Computed values

HfZrIn [I4mm] | r2SCAN | electronic density of states at the Fermi level N(E_F) 0.44 per eV per atom
Rh5RuY6 [Cmmm], (021) face, top layer a half layer of Rh, then Y, Rh, Y, Rh, Y and Ru | r2SCAN | work function 3.12 eV
C20H4F10O6 [P2_1/c], H vacancy, 4e site, x = 0.15, y = 0.67, z = 0.42, in the growth limit that most favours the defect | r2SCAN+rVV10 with HSE06 band edges | formation energy E_f of the defect with charge +1 for a Fermi level at the top of the valence band -0.10 eV | formation energy E_f of the defect with charge 0 for a Fermi level at the top of the valence band 0.70 eV | formation energy E_f of the defect with charge -1 for a Fermi level at the top of the valence band 4.53 eV
magnesium niobate (MgNb2O6) [C2/m] | PBEsol | incompressibility 112 GPa
CePbKCl6 [P-31c] | r2SCAN+U | total magnetic moment per atom 0.11 μB per atom
AgSrSBr [R-3m] | HSE06 | calculated bandgap 2.75 eV
Ga2Cd3MgCa6 [I4mm] | r2SCAN | lowest optical-branch frequency at the BZ center (negative for an imaginary mode) 47.34 cm⁻¹
InZrNi2 [Pmma] | r2SCAN | nearest-neighbour spacing d(Ni–Ni) 2.44 angstrom | minimum Ni–Zr interatomic distance 2.53 angstrom | minimum Ni–In interatomic distance 2.58 angstrom
MgCa2Li4Si2N6 [C2/m] | r2SCAN | electronic dielectric constant 4.44 | ε_0 − ε_∞ 13.3 | RI 2.11 | birefringence Δn 0.069 | sub-bandgap reflectance 0.127 | α_el 20.4 Å³ per formula unit
MgCuP2O7 [C2] | r2SCAN | stiffness coefficient c44 64.9 GPa | stiffness coefficient c55 76.9 GPa | stiffness coefficient c66 36.1 GPa | stiffness coefficient c15 20.6 GPa | stiffness coefficient c25 25.1 GPa | stiffness coefficient c35 44.9 GPa
AlInAg2Te4 [I-4], Mg replacing In, at the allowed chemical potentials that minimize its formation energy | r2SCAN+rVV10 with HSE06 band edges | formation energy E_f of the defect with charge 0 for a Fermi level at the top of the valence band 0.83 eV | formation energy E_f of the defect with charge -1 for a Fermi level at the top of the valence band 0.88 eV
cesium hexafluoroscandate (Cs3ScF6) [P4/mnc] | HSE06 | calculated bandgap 8.41 eV
InAu3Ca3 [C2/m] | r2SCAN | ρλ product along the least favorable axis 34.6 ×10⁻¹⁶ Ω m²
La3Si6N11 [P4bm] | r2SCAN (remark: signs depend on the cell's orientation) | electronic EO coefficient r33^el 0.27 pm/V | electronic EO coefficient r13^el -0.57 pm/V | electronic EO coefficient r51^el -0.61 pm/V
Ba2MnUO6 [Fm-3m] | r2SCAN+U | enthalpy of formation -3.12 eV atom⁻¹
CaRuAsF [P4/nmm] | r2SCAN | temperature coefficient of resistivity at 300 K 0.37 % per K | specific electrical resistance at 77 K 4.5 μΩ·cm | electrical resistivity ρ at 300 K of a 8 nm wire oriented along the most favourable of the three axes 37 μΩ·cm | current-weighted carrier mean free path ℓ (300 K) 12 nm | Drude relaxation time at 300 K 24 fs | Wiedemann–Franz estimate of κ_e at T = 300 K 25 W m-1 K-1
ZnNi2O4 [Cm] | HSE06 | calculated minimum vertical gap between the valence and conduction bands 1.40 eV
forsterite (magnesium orthosilicate) [Pnma], hole carriers | HSE06 + spin-orbit coupling | thermoelectric power (TEP) at 300 K with doping of 1e+18 per cubic centimetre 608 uV/K | thermoelectric power (TEP) at 300 K with doping of 1e+19 per cubic centimetre 410 uV/K | thermoelectric power (TEP) at 300 K with doping of 1e+20 per cubic centimetre 220 uV/K | thermoelectric power (TEP) at 300 K with doping of 1e+21 per cubic centimetre 74 uV/K
Ag2NdGe2 [I4/mmm], (101) face, top layer a half layer of Nd, then Ag | r2SCAN | work function 2.80 eV
NH4FePO4·H2O [Pc] | r2SCAN+U+rVV10 and HSE06 | frequency of the strongest IR mode 2982 cm⁻¹ | maximum IR mode intensity 1698 km/mol | IR intensity summed over all modes 12725 km/mol | highest polar LO phonon frequency 3568 cm⁻¹
PbNaCsO3 [C2/c] | HSE06 | calculated bandgap 2.49 eV
K3PaV2Se6 [C2/m] | HSE06 | calculated minimum vertical gap between the valence and conduction bands 2.27 eV | calculated band gap with SOC 2.12 eV
Al2Pt2Ca [I4/mmm], (101) face, top layer a half layer of Ca, then Al | r2SCAN | surface energy γ 1.33 J m⁻²
cubic GaP(110)/orthorhombic SrH2(100) | r2SCAN+rVV10 | work of separation 1.23 J m⁻² | minimum atom–atom distance between film and substrate 1.62 angstrom | interface dipole potential step ΔV 1.67 eV
OsTl2KCl8 [P2/m] | r2SCAN+rVV10 | mean net atomic charge of K from Bader analysis 0.88 e | mean net atomic charge of Tl from Bader analysis 0.79 e | mean net atomic charge of Os from Bader analysis 1.63 e | mean net atomic charge of Cl from Bader analysis -0.51 e
K3W2O7 [I4/mmm] | r2SCAN+rVV10 | reflectance difference between polarizations at 633 nm 13 points
SrSmCuS3 [Pnma], (100) surface, ending in S over Sm and S | r2SCAN (remark: 4f levels left out) | position of filled surface states above the valence band edge 0.27 eV | tensile surface stress τ averaged over in-plane directions -0.1 N/m
Dy2O3 [P-3m1], interstitial Li, in the growth that favours it most | r2SCAN with HSE06 band edges (remark: further charges may be stable) | formation energy with the Fermi level at midgap 0.22 eV
Dy5Tl3 [P63/mcm], (10-11) surface, ending in Dy over DyTl | r2SCAN | Δz of surface Dy (positive away from the slab center) -0.49 angstrom
double perovskite SmSr2SbO6, W replacing Sb | r2SCAN with HSE06 band edges (remark: further charges may be stable) | full width at half maximum of the emission band at 300 K for hole capture at charge 0 0.70 eV
NiNa2Sr2O2Se2 [I4/mmm] | r2SCAN | calculated bandgap 0.00 eV
La2IrO5 [I4/m], at 2.5 GPa | PBEsol | density of states within about 0.4 eV of the Fermi energy 0.560 states/eV per atom